Computed values

With r2SCAN meta-GGA, we obtain for Sn3NiFe2 (Cmmm, No. 65) an isotropic aggregate V_P of 3.956 km s⁻¹, a transverse acoustic velocity v_T in polycrystalline form of 1.993 km s⁻¹ and an elastic-constant Debye temperature T_D of 253.5 K.
With r2SCAN+rVV10, we obtain for Pbcn FeAl3Si2(100) on P-4m2 CdZnTe2(112) [zincblende (110)] a shortest film–substrate distance of 2.42 angstrom and a dipole-induced potential shift at the interface of 0.366 eV.
Calculations on PbMgGeS4 (I-4) with r2SCAN meta-GGA yield a volume per atom of 24 Å³ per atom.
With r2SCAN with HSE06 band edges, we obtain for H in an interstitial position in spinel Al2ZnS4 (defect formation energy minimized over growth conditions) an E_form (E_F at midgap) of 1.90 eV.
Calculations on FeB-type ZrGe with r2SCAN+rVV10 yield a bulk modulus of 136 GPa.
Calculations on NpBi2Tl3Te6 (C2/m, No. 12) with r2SCAN+rVV10 yield a computed bandgap energy of 0.8 eV.
With r2SCAN+rVV10, we obtain for melt-quenched amorphous Ta–Zr–Si–O (18.2 at.% Ta, 9.7 at.% Zr, 2.4 at.% Si and 69.7 at.% O) (remark: a learned potential made the glass) an average O Born effective charge Z* of -2.45 e, an average Si Born effective charge Z* of 3.80 e, an average Ta Born effective charge Z* of 6.01 e and an average Zr Born effective charge Z* of 5.34 e.
With r2SCAN meta-GGA, we obtain for Zn2Ba2P2O (C2/m, No. 12) a nearest-neighbour Zn–O distance of 2.09 angstrom, a nearest-neighbour Zn–P distance of 2.40 angstrom and a nearest-neighbour Ba–O distance of 2.77 angstrom.
With r2SCAN meta-GGA, we obtain for AlTaTi (Pnma, No. 62) a nearest-neighbour Ta–Al distance of 2.74 angstrom and a nearest-neighbour Ti–Al distance of 2.75 angstrom.
With r2SCAN meta-GGA, we obtain for Ru3ThSi2 (P6/mmm, No. 191) an interband ε_2 at 0.5 eV of 57, an interband ε_2 at 0.75 eV of 41, an interband ε_2 at 1 eV of 31, an interband ε_2 at 1.25 eV of 22, an interband ε_2 at 1.5 eV of 16 and an interband ε_2 at 2 eV of 17.
With HSE06 hybrid DFT, we obtain for SrHg3Ti4O12 (R-3) a computed bandgap energy of 3.5 eV.
With r2SCAN+rVV10, we obtain for Mg19GeSe6S14 (I4/m, No. 87) an elastic shear modulus of 54 GPa and a Young's modulus of 131 GPa.